DFT results

A native O interstitial in alpha-SrAl₂O₄ was studied in r2SCAN with HSE06 band edges, where its unpaired-electron count n_unp at a net charge of +1 equals 1, its unpaired-electron count n_unp at a net charge of 0 equals 0.00, its unpaired-electron count n_unp at a net charge of -1 equals 1 and its unpaired-electron count n_unp at a net charge of -2 equals 0.00. Co incorporated on the Mg sublattice in dolomite CaMg(CO₃)₂ (space group R-3) was studied in r2SCAN with HSE06 band edges, where its unpaired-electron count n_unp at a net charge of +2 equals 1, its unpaired-electron count n_unp at a net charge of +1 equals 0.00, its unpaired-electron count n_unp at a net charge of 0 equals 3 and its unpaired-electron count n_unp at a net charge of -1 equals 2. Within r2SCAN with HSE06 band edges, Mg on Al's site in Al4SiO8 (space group C2/m) (site 4i at 0.24 0 0.64) (remark: further charges may be stable) is found to have an unpaired-electron count n_unp at a net charge of 0 of 1 and an unpaired-electron count n_unp at a net charge of -1 of 0.00. Within r2SCAN with HSE06 band edges, W incorporated on the Sb sublattice in monoclinic Sr₂ScSbO₆ (remark: further charges may be stable) is found to have an unpaired-electron count n_unp at a net charge of +1 of 0.00, an unpaired-electron count n_unp at a net charge of 0 of 1 and an unpaired-electron count n_unp at a net charge of -1 of 2. Within r2SCAN with HSE06 band edges, interstitial S in Mg5SeS4 (space group I4/mmm) is found to have an unpaired-electron count n_unp at a net charge of +2 of 0.00, an unpaired-electron count n_unp at a net charge of +1 of 1 and an unpaired-electron count n_unp at a net charge of 0 of 0.00. Si incorporated on the B sublattice in K₃BAs₂ (space group C2/c) was studied in r2SCAN+rVV10 with HSE06 band edges, where its unpaired-electron count n_unp at a net charge of +1 equals 0.00, its unpaired-electron count n_unp at a net charge of 0 equals 1 and its unpaired-electron count n_unp at a net charge of -1 equals 0.00. Within r2SCAN with HSE06 band edges, O vacancy in BaZnP2O7 (space group P-1) (site 2i at 0.07 0.89 0.3) is found to have an unpaired-electron count n_unp at a net charge of +2 of 0.00, an unpaired-electron count n_unp at a net charge of 0 of 0.00, an unpaired-electron count n_unp at a net charge of -1 of 1 and an unpaired-electron count n_unp at a net charge of -2 of 0.00. Within r2SCAN with HSE06 band edges, an O vacancy in monazite-type LaVO₄ (site 4e at 0.39 0.22 0.12) (remark: further charges may be stable) is found to have an unpaired-electron count n_unp at a net charge of +2 of 0.00 and an unpaired-electron count n_unp at a net charge of +1 of 1. Au on Si's site in beta-Si3N4 (space group P63/m) was studied in r2SCAN with HSE06 band edges, where its unpaired-electron count n_unp at a net charge of 0 equals 1, its unpaired-electron count n_unp at a net charge of -2 equals 1 and its unpaired-electron count n_unp at a net charge of -3 equals 0.00. Interstitial Si in orthorhombic Ba2SiO4 (space group Pnma) was studied in r2SCAN with HSE06 band edges, where its unpaired-electron count n_unp at a net charge of +4 equals 0.00, its unpaired-electron count n_unp at a net charge of +2 equals 0.00, its unpaired-electron count n_unp at a net charge of +1 equals 1, its unpaired-electron count n_unp at a net charge of -1 equals 1 and its unpaired-electron count n_unp at a net charge of -2 equals 0.00. Within r2SCAN with HSE06 band edges, C incorporated on the O sublattice in In₆MoO₁₂ (space group R-3) (site 18f at 0.02 0.18 0.88) is found to have an unpaired-electron count n_unp at a net charge of +4 of 0.00, an unpaired-electron count n_unp at a net charge of +3 of 1 and an unpaired-electron count n_unp at a net charge of -2 of 0.00. Within r2SCAN with HSE06 band edges, C incorporated on the O sublattice in Li₃SbO₄ (space group P2/c) (site 4g at 0.28 0.4 0.51) (remark: further charges may be stable) is found to have an unpaired-electron count n_unp at a net charge of +4 of 0.00, an unpaired-electron count n_unp at a net charge of +2 of 0.00, an unpaired-electron count n_unp at a net charge of 0 of 0.00, an unpaired-electron count n_unp at a net charge of -1 of 1 and an unpaired-electron count n_unp at a net charge of -2 of 0.00. Pb incorporated on the Bi sublattice in AgBi₃O₂(PO₄)₂ (space group P1) (site 1a at 0.18 0.59 0.07) was studied in r2SCAN with HSE06 band edges (remark: further charges may be stable), where its unpaired-electron count n_unp at a net charge of 0 equals 1 and its unpaired-electron count n_unp at a net charge of -1 equals 0.00. Mg incorporated on the Li sublattice in Li₂CdSiS₄ (space group Pmn2₁) was studied in r2SCAN with HSE06 band edges (remark: further charges may be stable), where its unpaired-electron count n_unp at a net charge of +1 equals 0.00 and its unpaired-electron count n_unp at a net charge of 0 equals 1. Sc incorporated on the Zr sublattice in monoclinic ZrO₂ (space group P2₁/c) was studied in r2SCAN with HSE06 band edges, where its unpaired-electron count n_unp at a net charge of +2 equals 1, its unpaired-electron count n_unp at a net charge of +1 equals 0.00, its unpaired-electron count n_unp at a net charge of 0 equals 1 and its unpaired-electron count n_unp at a net charge of -1 equals 0.00. Within r2SCAN with HSE06 band edges, a S vacancy in ordered Mg₀.₂₅Zn₀.₇₅S (space group I-42m) is found to have an unpaired-electron count n_unp at a net charge of +2 of 0.00, an unpaired-electron count n_unp at a net charge of 0 of 0.00, an unpaired-electron count n_unp at a net charge of -1 of 1 and an unpaired-electron count n_unp at a net charge of -2 of 0.00. Interstitial P in pseudocubic Si3P4 (space group P-43m) was studied in r2SCAN with HSE06 band edges (remark: further charges may be stable), where its unpaired-electron count n_unp at a net charge of +3 equals 0.00, its unpaired-electron count n_unp at a net charge of +2 equals 1, its unpaired-electron count n_unp at a net charge of +1 equals 0.00 and its unpaired-electron count n_unp at a net charge of -1 equals 0.00. S vacancy in GeS2 (space group I-42d) was studied in r2SCAN with HSE06 band edges, where its unpaired-electron count n_unp at a net charge of +2 equals 0.00, its unpaired-electron count n_unp at a net charge of 0 equals 0.00, its unpaired-electron count n_unp at a net charge of -1 equals 1 and its unpaired-electron count n_unp at a net charge of -2 equals 0.00. Within r2SCAN with HSE06 band edges, In incorporated on the Cd sublattice in CdZn₄Se₄S (space group Imm2) (remark: further charges may be stable) is found to have an unpaired-electron count n_unp at a net charge of +1 of 0.00 and an unpaired-electron count n_unp at a net charge of 0 of 1.